Calculated properties

Calculations on Zn3P2S8 [P-4n2] with r2SCAN yield a Zn root mean square displacement (1D RMSD) at 298 K of 0.114 Å, a P root mean square displacement (1D RMSD) at 298 K of 0.093 Å and a S root mean square displacement (1D RMSD) at 298 K of 0.111 Å.

With r2SCAN, we obtain for Hf2N2S [P-3m1] a Hf root mean square displacement (1D RMSD) at 298 K of 0.056 Å, a N root mean square displacement (1D RMSD) at 298 K of 0.066 Å and a S root mean square displacement (1D RMSD) at 298 K of 0.075 Å.

With r2SCAN, we obtain for Er2(SeO3)3 [P-1] an Er root mean square displacement (1D RMSD) at 298 K of 0.083 Å, a Se root mean square displacement (1D RMSD) at 298 K of 0.089 Å and an O root mean square displacement (1D RMSD) at 298 K of 0.116 Å.

With r2SCAN, we obtain for SrCu4Sn2 [I4/mcm] a Sr root mean square displacement (1D RMSD) at 298 K of 0.103 Å, a Cu root mean square displacement (1D RMSD) at 298 K of 0.111 Å and a Sn root mean square displacement (1D RMSD) at 298 K of 0.094 Å.

Calculations on SrRu2O6 [P63/mcm] with r2SCAN yield a Sr root mean square displacement (1D RMSD) at 298 K of 0.088 Å, a Ru root mean square displacement (1D RMSD) at 298 K of 0.072 Å and an O root mean square displacement (1D RMSD) at 298 K of 0.094 Å.

Calculations on Ba6Re2ON6 [R-3] with r2SCAN yield a Ba root mean square displacement (1D RMSD) at 298 K of 0.104 Å, a Re root mean square displacement (1D RMSD) at 298 K of 0.081 Å, an O root mean square displacement (1D RMSD) at 298 K of 0.113 Å and a N root mean square displacement (1D RMSD) at 298 K of 0.121 Å.

With r²SCAN+rVV10, we obtain for CsEuAsS3 [P21/c] a Cs root mean square displacement (1D RMSD) at 298 K of 0.148 Å, a Eu root mean square displacement (1D RMSD) at 298 K of 0.137 Å, an As root mean square displacement (1D RMSD) at 298 K of 0.125 Å and a S root mean square displacement (1D RMSD) at 298 K of 0.145 Å.

With r2SCAN, we obtain for Ag2SO4 [I-42m] an Ag root mean square displacement (1D RMSD) at 298 K of 0.164 Å, a S root mean square displacement (1D RMSD) at 298 K of 0.138 Å and an O root mean square displacement (1D RMSD) at 298 K of 0.188 Å.

Calculations on Mn2Ga5 [P4/mbm] with r2SCAN yield a Mn root mean square displacement (1D RMSD) at 298 K of 0.076 Å and a Ga root mean square displacement (1D RMSD) at 298 K of 0.086 Å.

Calculations on GaCr4Se8 [F-43m] with r2SCAN yield a Ga root mean square displacement (1D RMSD) at 298 K of 0.098 Å, a Cr root mean square displacement (1D RMSD) at 298 K of 0.107 Å and a Se root mean square displacement (1D RMSD) at 298 K of 0.102 Å.

Calculations on Be2SeS [I-42d] with r2SCAN yield a Be root mean square displacement (1D RMSD) at 298 K of 0.087 Å, a Se root mean square displacement (1D RMSD) at 298 K of 0.071 Å and a S root mean square displacement (1D RMSD) at 298 K of 0.072 Å.

Calculations on LaAsO3 [P21/c] with r2SCAN yield a La root mean square displacement (1D RMSD) at 298 K of 0.077 Å, an As root mean square displacement (1D RMSD) at 298 K of 0.074 Å and an O root mean square displacement (1D RMSD) at 298 K of 0.100 Å.

Calculations on pyrochlore Y2Ge2O7 with r2SCAN yield an Y root mean square displacement (1D RMSD) at 298 K of 0.068 Å, a Ge root mean square displacement (1D RMSD) at 298 K of 0.051 Å and an O root mean square displacement (1D RMSD) at 298 K of 0.065 Å.

With r²SCAN+rVV10, we obtain for BaAsF [Cmcm] a Ba root mean square displacement (1D RMSD) at 298 K of 0.102 Å, an As root mean square displacement (1D RMSD) at 298 K of 0.120 Å and a F root mean square displacement (1D RMSD) at 298 K of 0.115 Å.

Calculations on YMoB4 [Pbam] with r2SCAN yield an Y root mean square displacement (1D RMSD) at 298 K of 0.053 Å, a Mo root mean square displacement (1D RMSD) at 298 K of 0.043 Å and a B root mean square displacement (1D RMSD) at 298 K of 0.060 Å.

Calculations on In6AsO12 [R-3] with r2SCAN yield an In root mean square displacement (1D RMSD) at 298 K of 0.079 Å, an As root mean square displacement (1D RMSD) at 298 K of 0.065 Å and an O root mean square displacement (1D RMSD) at 298 K of 0.087 Å.